RhOSe (Iba2)
functional: r2SCAN+rVV10
conventional cell volume: 2071 Å³
number of formula units Z: 48

V2SI2 (I4mm)
functional: r2SCAN+rVV10
cell volume (10 atoms): 267.0 Å³

MgZrPd2 (P6_3/mmc)
functional: PET-OMAD-S (machine-learned potential)
volume of the unit cell (Z = 2): 140.1 Å³

BN (Fm-3m)
functional: LDA
cell volume V: 41.55 Å³
number of formula units Z: 4

Ag2SiTe3 (Imm2)
functional: PET-OMat-S (machine-learned potential)
volume of the unit cell: 375.9 Å³
number of formula units Z: 2

Sr2PtCu3 (R-3m)
functional: MACE-MPA-0 (machine-learned potential)
cell volume (hexagonal axes, Z = 3): 349.4 Å³
volume per atom: 19.41 Å³

Na3Ba24Ca46P47 (P31m)
functional: r2SCAN
unit cell volume (Z = 1): 3712 Å³

SnZrGe2O7 (C2)
functional: MACE-MPA-0 (machine-learned potential)
unit cell volume (Z = 2): 313.0 Å³
volume per atom: 14.23 Å³

EuHg2 (P6/mmm)
functional: r2SCAN
cell volume: 79.68 Å³
number of formula units Z: 1

MnBr2 (P-3m1)
functional: HSE06+D3
remark: D3 may have made this false
unit cell volume: 77.22 Å³
number of atoms in the cell: 3
volume per atom: 25.74 Å³

Sr3Ga3Ge2SbO14 (P321)
functional: r2SCAN
conventional cell volume: 313.0 Å³
number of formula units Z: 1
volume per atom: 13.61 Å³

rock-salt HfN
functional: optB88-vdW
unit cell volume (8 atoms): 92.73 Å³
volume per atom: 11.59 Å³

CaZrS3 (C2/m)
functional: r2SCAN+rVV10
unit cell volume: 480.6 Å³
number of formula units Z: 4
volume per atom: 24.03 Å³

Mg2CuO2Cl2 (I4/mmm)
functional: LDA
remark: doubtful: it relaxed to a cell whose proportions differ from the given one's by over 8%
conventional cell volume (14 atoms): 190.0 Å³

RhSn2 (I4/mcm)
functional: PET-OMat-S (machine-learned potential)
volume of the unit cell: 242.8 Å³
number of atoms in the cell: 12
volume per atom: 20.23 Å³

V2TiSiC4 (P3m1)
functional: PBEsol
volume of the conventional unit cell (8 atoms): 90.76 Å³

KNaSrSn (F-43m)
functional: r2SCAN+D3(BJ)
volume of the unit cell (Z = 4): 517.7 Å³

anti-Ruddlesden-Popper Ba4Sb2O (I4/mmm)
functional: MACE-MPA-0 (machine-learned potential)
unit cell volume (Z = 2): 520.5 Å³

LiAg3Te (P4/nmm)
functional: r2SCAN+rVV10
volume of the unit cell (10 atoms): 205.6 Å³

TiTaSn4 (I4/mcm)
functional: r2SCAN
cell volume (24 atoms): 541.0 Å³
volume per atom: 22.54 Å³

ordered Na1.5Li1.5P (Pmmm)
functional: MACE-MPA-0 (machine-learned potential)
unit cell volume: 202.9 Å³
number of atoms in the cell: 8

TiGeO4 (Cmmm)
functional: PBEsol
unit-cell volume (Z = 2): 119.0 Å³

SrPb5Te6 (C2/m)
functional: r2SCAN
cell volume: 851.1 Å³
number of formula units Z: 2

η-AuSn4 (Ccce)
functional: PET-OMAD-S (machine-learned potential)
conventional cell volume: 496.0 Å³
number of formula units Z: 4

CsRuP (P4/nmm)
functional: PBE
unit cell volume (6 atoms): 204.2 Å³
volume per atom: 34.04 Å³

rhombohedral Bi (R-3m)
functional: LDA
cell volume (hexagonal axes, 6 atoms): 203.5 Å³

Na3TaF8 (C2/c)
functional: PBEsol
unit cell volume (48 atoms): 593.0 Å³
volume per atom: 12.35 Å³

Co6Sn5Al (Cmmm)
functional: MACE-MPA-0 (machine-learned potential)
unit cell volume (24 atoms): 350.4 Å³
volume per atom: 14.60 Å³

Nb2Si (I4/mcm)
functional: r2SCAN
cell volume (Z = 4): 195.6 Å³

Cs6TaNbTe8 (P-43m)
functional: PBEsol
unit-cell volume: 741.1 Å³
number of formula units Z: 1
volume per atom: 46.32 Å³

CsNiS2 (R-3m)
functional: PET-OMat-S (machine-learned potential)
unit cell volume (hexagonal axes): 266.1 Å³
number of atoms in the cell: 12

TaNb3N4 (Imm2)
functional: MACE-MPA-0 (machine-learned potential)
cell volume V: 174.8 Å³
number of formula units Z: 2